Computed values

HgMgP₄Sn₂ (space group I4̄) / HSE06 with spin-orbit coupling where it matters, at 300 K / density of states effective mass for electrons m_de with the HSE06 hybrid functional 0.10 m_e